{"compound": "monoclinic NaSb", "space_group": "P21/c", "method": "r²SCAN+D3", "calculated least direct gap [eV]": 0.91, "lab value": "band gap = 0.82 eV"}
{"compound": "SrCu2O3", "space_group": "Cmmm", "system": "neutral Sr vacancy, Sr-rich", "method": "r²SCAN", "formation energy [eV]": 7.3}
{"compound": "monoclinic C16H16N2", "space_group": "Cc", "method": "HSE06", "calculated least direct gap [eV]": 3.85, "calculated band gap with spin-orbit coupling [eV]": 3.81}
{"compound": "Nd5As2O10Cl", "space_group": "C2/m", "method": "r²SCAN", "electronic permittivity": 4.09, "ionic permittivity": 17.8, "refractive index": 2.02, "birefringence": 0.087, "reflectance below the gap": 0.114, "electronic polarisability [Å³ per formula unit]": 34.9}
{"compound": "trigonal PdAuAgIn2", "space_group": "P3m1", "method": "r²SCAN", "lowest optical phonon at the zone centre (negative if imaginary) [cm⁻¹]": 54.84}
{"compound": "monoclinic FeCoPt3", "space_group": "P21/m", "method": "r²SCAN", "states at the Fermi level per eV per atom of its element (Fe 3d)": 0.21, "states at the Fermi level per eV per atom of its element (Co 3d)": 0.58, "states at the Fermi level per eV per atom of its element (Pt 5d)": 0.28}
{"compound": "rhombohedral Y8Ge3PS4", "space_group": "R-3m", "method": "r²SCAN", "unscreened plasma energy of free electrons [eV]": 2.89, "lowest plasmon [eV]": 16.37, "sunlight absorbed by an opaque piece [%]": 63, "daylight through a 10 nm film [%]": 44, "width of hyperbolic range [eV]": 0.00, "mean interband ε2 from 800 to 2500 nm": 7.6}
{"compound": "tetragonal La2MnIrN4", "space_group": "I41/acd", "method": "r²SCAN", "magnetic moment [μB/atom]": 0.0}
{"compound": "film of cubic BN(100) on monoclinic Li3TaO4(001)", "method": "r²SCAN+rVV10 with HSE06 band edges", "valence offset (film less substrate) [eV]": 2.40, "conduction offset (film less substrate) [eV]": 2.03}
{"compound": "monoclinic VTeSe", "space_group": "C2/m", "method": "r²SCAN+rVV10", "states at the Fermi level [per eV per atom]": 0.39}
{"compound": "Mg14NiFeO16", "space_group": "Pmmm", "method": "r²SCAN+U", "largest spin moment within a sphere [μB]": 3.41}
{"compound": "rhombohedral Eu2SBr2", "space_group": "R-3m", "method": "r²SCAN+rVV10", "magnetisation [T]": 1.07}
{"compound": "Y(0001) on LiF(110) (rock salt type)", "method": "r²SCAN+rVV10", "spacing [Å]": 2.43}
{"compound": "cubic perovskite KVF3", "method": "r²SCAN+U and HSE06", "electronic permittivity": 2.23, "ionic permittivity": 4.84, "refractive index": 1.49, "birefringence": 0.000, "reflectance below the gap": 0.039, "electronic polarisability [Å³ per formula unit]": 4.93}
{"compound": "Mn4AuGeN2", "space_group": "P-6m2", "method": "r²SCAN", "resistivity times mean free path along worst axis [×10⁻¹⁶ Ω m²]": 63.5}
{"compound": "tetragonal FeV2InN", "space_group": "P4/mmm", "system": "lattice fixed to that of FeCo2InN", "method": "rMGGAC", "magnetic moment [μB/atom]": 0.4}
{"compound": "triclinic Rb2CuCo3F12", "space_group": "P-1", "method": "r²SCAN+U", "quadrupole coupling size (Cu) [MHz]": 98.2, "highest NQR line (Cu) [MHz]": 50.2}
{"compound": "NbFeB", "space_group": "P-62m", "system": "(10-10) surface, ending in Fe over NbFeB and, on the other side, ending in B over Nb", "method": "r²SCAN", "mean surface energy [J/m²]": 3.43, "mean tensile surface stress averaged over directions [N/m]": 2.7}
{"compound": "orthorhombic BaErAgSe3", "space_group": "Cmcm", "method": "r²SCAN+rVV10", "remark": "4f levels left out", "energy above hull [meV/atom]": 0.0, "density [g/cm³]": 6.84}
{"compound": "RaGa2O4", "space_group": "P63", "system": "(0001) surface", "method": "r²SCAN", "surface energy [J/m2]": 0.9}
{"compound": "film of rhombohedral RbTbS2(10-14) on cubic AlSb(110)", "method": "r²SCAN+rVV10 with HSE06 band edges", "remark": "4f levels left out", "valence offset (film less substrate) [eV]": -1.60, "conduction offset (film less substrate) [eV]": -0.02}
{"compound": "film of tetragonal Sr2TiO4(110) on tetragonal CuGaSe2(101)", "method": "r²SCAN+rVV10 with HSE06 band edges", "valence offset (film less substrate) [eV]": -2.73, "conduction offset (film less substrate) [eV]": -0.562}
{"compound": "hexagonal Cs4Rb2SbAs", "space_group": "P-6m2", "method": "r²SCAN+rVV10", "hole mass (in the ab plane) [m_e]": 1.9, "hole mass (along c) [m_e]": 1.9}
{"compound": "tetragonal MnFe4IrSi2", "space_group": "P-4m2", "method": "r²SCAN", "states at Fermi level with spin-orbit coupling [per eV per atom]": 0.47, "cohesive energy with spin-orbit coupling [eV/atom]": 4.94}
{"compound": "LiAsF6·3H2O", "space_group": "P63mc", "method": "r²SCAN+rVV10 shifted to the HSE06 gap", "refractive index at 589 nm (across c)": 1.44, "refractive index at 589 nm (along c)": 1.41}
{"compound": "monoclinic Pd6AgAu3", "space_group": "P21/m", "method": "r²SCAN", "field gradient Vzz (Ag) [×10²¹ V/m²]": -1.88, "field gradient's asymmetry (Ag)": 0.97}
{"compound": "Li3Pa3ZrSe8", "space_group": "R-3m", "method": "r²SCAN", "volume [Å³/atom]": 25}
{"compound": "cubic ordered InAs0.25P0.75", "space_group": "P-43m", "method": "r²SCAN+rVV10, harmonic", "lowest optical phonon at Γ (negative if imaginary) by r2SCAN [cm⁻¹]": 61, "highest phonon at Γ without the LO shift by r2SCAN [cm⁻¹]": 320, "lowest phonon among the waves that double the cell (negative if imaginary) by r2SCAN [cm⁻¹]": 48, "most imaginary phonon (negative, or 0 if there is none) by r2SCAN [cm⁻¹]": 0, "top of the phonon spectrum by r2SCAN [cm⁻¹]": 338, "mean phonon frequency by r2SCAN [cm⁻¹]": 192}
{"compound": "a-(ZrO2)0.919(Ta2O5)0.049(La2O3)0.032", "method": "r²SCAN+rVV10", "remark": "a learned potential made the glass", "harmonic heat capacity (100 K) [J/(g K)]": 0.167, "harmonic heat capacity (150 K) [J/(g K)]": 0.261, "harmonic heat capacity (200 K) [J/(g K)]": 0.334, "harmonic heat capacity (250 K) [J/(g K)]": 0.387, "harmonic heat capacity (300 K) [J/(g K)]": 0.426, "harmonic heat capacity (400 K) [J/(g K)]": 0.474}
{"compound": "cubic Cs2MnCl6", "space_group": "Fm-3m", "method": "r²SCAN", "calculated widest gap near the Fermi level [eV]": 1.486, "calculated gap between filled and empty levels [eV]": 1.486}
{"compound": "tetragonal Fe2NiPt", "space_group": "P4/mmm", "method": "r²SCAN", "nearest neighbours (Fe–Fe) [Å]": 2.61, "nearest neighbours (Ni–Pt) [Å]": 2.61}
{"compound": "PdAsP", "space_group": "Cc", "system": "temperature: 300", "method": "r²SCAN", "lattice thermal conductivity in its best direction at 300 K by the Boltzmann equation in r2SCAN [W/(m K)]": 38.22, "mean lattice thermal conductivity with one isotope of each element at 300 K by the Boltzmann equation in r2SCAN [W/(m K)]": 31.15, "share of the heat-carrying phonons' scattering that is by four-phonon collisions at 300 K by the Boltzmann equation in r2SCAN [%]": 11.0, "free path beyond which half of the heat is carried at 300 K by the Boltzmann equation in r2SCAN [nm]": 142.0, "lattice thermal conductivity along a at 300 K by the Boltzmann equation in r2SCAN [W/(m K)]": 23.29, "lattice thermal conductivity along b at 300 K by the Boltzmann equation in r2SCAN [W/(m K)]": 34.23}